orthorhombic Co₂Si(001)/cubic ZnTe(110) Schottky contact
functional: r2SCAN+rVV10 with HSE06 band edges
remark: this method failed a lab check: a barrier's change between two metals on one substrate
Schottky barrier Φn: 0.940 eV
Schottky barrier Φp: 1.09 eV

hexagonal Ti(0001)/orthorhombic MgNb₂O₆(010) Schottky contact, coincidence cell 2
functional: r2SCAN+rVV10 with HSE06 band edges
remark: this method failed a lab check: a barrier's change between two metals on one substrate
Schottky barrier Φn: 0.814 eV
Schottky barrier Φp: 4.37 eV

VN on SiGe(001)
functional: r2SCAN with HSE06 band edges
remark: this method failed its lab check
Schottky barrier Φn: 0.87 eV
Schottky barrier Φp: 0.16 eV

hexagonal Nb₄AlC₃(0001)/rhombohedral CdCN₂(011̄2) Schottky contact
functional: r2SCAN+rVV10 with HSE06 band edges
remark: this method failed a lab check: a barrier's change between two metals on one substrate
Schottky barrier Φn: 1.54 eV
Schottky barrier Φp: 2.06 eV

orthorhombic W₂C(101)/trigonal MgI₂(0001) Schottky contact
functional: r2SCAN+rVV10 with HSE06 band edges
remark: this method failed a lab check: a barrier's change between two metals on one substrate
Schottky barrier Φn: 0.69 eV
Schottky barrier Φp: 3.45 eV

Pnma Ni2Si(001) on P41212 TeO2(100)
functional: r2SCAN+rVV10 with HSE06 band edges
remark: this method failed a lab check: a barrier's change between two metals on one substrate
Schottky barrier Φn: 2.20 eV
Schottky barrier Φp: 1.92 eV

tetragonal Zr₂Ni(110)/orthorhombic SnS(100) Schottky contact
functional: r2SCAN+rVV10 with HSE06 band edges
remark: this method failed a lab check: a barrier's change between two metals on one substrate
Schottky barrier Φn: 0.87 eV

tetragonal NbGa₃(001)/tetragonal WO₃(001) Schottky contact
functional: r2SCAN+rVV10 with HSE06 band edges
remark: this method failed a lab check: a barrier's change between two metals on one substrate
Schottky barrier Φn: -0.96 eV
Schottky barrier Φp: 2.63 eV

Eu/BeTe(110) metal-semiconductor junction
functional: r2SCAN with HSE06 band edges
remark: this method failed a lab check: a barrier's change between two contacts on one III–V crystal; this method failed a lab check: a barrier's change between two nitrides or other such compounds on Si or Ge
Schottky barrier Φn: 1.17 eV
Schottky barrier Φp: 1.24 eV

film of Mo(110) on tetragonal zirconia-type HfO₂(101)
functional: r2SCAN+rVV10 with HSE06 band edges
Schottky barrier Φn: 2.03 eV

film of Pd(001) on β-gallia-type Al₂O₃(100)
functional: r2SCAN+rVV10 with HSE06 band edges
Schottky barrier Φn: 3.11 eV

hexagonal NiSb(101̄0)/orthorhombic NdRhO₃(100) Schottky contact
functional: r2SCAN+rVV10 with HSE06 band edges
remark: this method failed a lab check: a barrier's change between two metals on one substrate; 4f levels left out
Schottky barrier Φn: 1.25 eV
Schottky barrier Φp: 1.01 eV

P42/mnm MoO2(100) on F-43m CdTe(110)
functional: r2SCAN+rVV10 with HSE06 band edges
remark: this method failed a lab check: a barrier's change between two metals on one substrate
Schottky barrier Φn: 1.40 eV
Schottky barrier Φp: -0.113 eV

tetragonal NbRu(101)/cubic Gd₂O₃(110) Schottky contact
functional: r2SCAN+rVV10 with HSE06 band edges
remark: this method failed a lab check: a barrier's change between two metals on one substrate; 4f levels left out
Schottky barrier Φn: 1.09 eV
Schottky barrier Φp: 4.30 eV

tetragonal Mn₂Au(001)/SiC(110) [F4̄3m] Schottky contact
functional: r2SCAN+rVV10 with HSE06 band edges
remark: this method failed a lab check: a barrier's change between two metals on one substrate
Schottky barrier Φn: 0.690 eV
Schottky barrier Φp: 1.53 eV

rhombohedral LiPb(112̄0)/cubic ErNiSb(110) Schottky contact
functional: r2SCAN+rVV10 with HSE06 band edges
remark: this method failed a lab check: a barrier's change between two metals on one substrate; 4f levels left out
Schottky barrier Φn: 0.23 eV
Schottky barrier Φp: 0.17 eV

cubic VH₂(110)/tetragonal Ba₂ZnN₂(110) Schottky contact
functional: r2SCAN+rVV10 with HSE06 band edges
remark: this method failed a lab check: a barrier's change between two metals on one substrate
Schottky barrier Φn: -0.11 eV
Schottky barrier Φp: 1.29 eV

film of amorphous Al₂O₃ on GaN
functional: r2SCAN with hybrid band edges
remark: a learned potential made the glass; this method failed a lab check: barrier for electrons
electron injection barrier: 2.528 eV
experimental value: the interface of GaN with Al2O3: conduction band offset 2.2 eV (Al2O3's edge is the higher, (0001) face, GaN (0001) surface, photoemission)

TaS₂/ML phosphorene
functional: r2SCAN+rVV10 with HSE06 band edges
remark: this method failed a lab check: a barrier's change between two contacts, against spectra
Schottky barrier Φn: 1.357 eV
Schottky barrier Φp: 0.16 eV

hexagonal LaGa₂(101̄1)/rhombohedral Ba₂BiSbO₆(112̄0) Schottky contact
functional: r2SCAN+rVV10 with HSE06 band edges
remark: this method failed a lab check: a barrier's change between two metals on one substrate
Schottky barrier Φn: 1.29 eV
Schottky barrier Φp: 1.41 eV

C2/m NbAs2(10-1) on Cmcm Ca3VN3(010)
functional: r2SCAN+rVV10 with HSE06 band edges
remark: this method failed a lab check: a barrier's change between two metals on one substrate
Schottky barrier Φn: 1.41 eV
Schottky barrier Φp: 0.500 eV

PtGe on 6H-SiC(0001)
functional: r2SCAN with HSE06 band edges
remark: this method failed its lab check
Schottky barrier Φn: 1.26 eV
Schottky barrier Φp: 1.65 eV

orthorhombic Hf₃AlN(001)/tetragonal AlGaAs₂(112) [zincblende (110)] Schottky contact
functional: r2SCAN+rVV10 with HSE06 band edges
remark: this method failed a lab check: a barrier's change between two metals on one substrate
Schottky barrier Φn: 0.761 eV
Schottky barrier Φp: 0.989 eV

hexagonal NbSe₂(0001)/SiO₂(001) [P4₁2₁2] Schottky contact
functional: r2SCAN+rVV10 with HSE06 band edges
remark: this method failed a lab check: a barrier's change between two metals on one substrate
Schottky barrier Φn: 3.47 eV
Schottky barrier Φp: 4.09 eV

VAu2 on 4H-SiC(000-1)
functional: r2SCAN with HSE06 band edges
remark: this method failed its lab check
Schottky barrier Φn: 0.87 eV
Schottky barrier Φp: 2.27 eV

NbPd₃/3C-SiC(110) metal-semiconductor junction
functional: r2SCAN with HSE06 band edges
remark: this method failed its lab check
Schottky barrier Φn: 0.69 eV
Schottky barrier Φp: 1.54 eV

Ga/InGaP₂(001) metal-semiconductor junction
functional: r2SCAN with HSE06 band edges
remark: this method failed a lab check: a barrier's change between two contacts on one III–V crystal; this method failed a lab check: a barrier's change between two nitrides or other such compounds on Si or Ge
Schottky barrier Φn: 0.948 eV
Schottky barrier Φp: 0.786 eV

cubic ScPd₃(110)/cubic Ag₂MoO₄(110) Schottky contact
functional: r2SCAN+rVV10 with HSE06 band edges
remark: this method failed a lab check: a barrier's change between two metals on one substrate
Schottky barrier Φn: 1.44 eV
Schottky barrier Φp: 2.06 eV

Fd-3m YNi2(100) on Fd-3m C(100), fit 2
functional: r2SCAN+rVV10 with HSE06 band edges
remark: this method failed a lab check: a barrier's change between two metals on one substrate
Schottky barrier Φn: 4.00 eV
Schottky barrier Φp: 1.30 eV

Hf in place of Ga at the interface of Au(001) on β-Ga2O3(100), 2.83×10¹⁴ per cm²
functional: r2SCAN meta-GGA
remark: the Fermi level reaches a band edge; a lone dopant may differ; an idealized interface; this method failed its lab check on Si and Ge
electron injection barrier at the contact: 0.01 eV
p-type Schottky barrier height: 3.02 eV

film of Cr(110) on ZnWO₄(010)
functional: r2SCAN+rVV10 with HSE06 band edges
Schottky barrier Φn: 0.666 eV

Ir(110)/ML WSe₂
functional: r2SCAN+rVV10 with HSE06 band edges
remark: this method failed a lab check: a barrier's change between two contacts, against spectra
Schottky barrier Φn: 0.947 eV
Schottky barrier Φp: 0.802 eV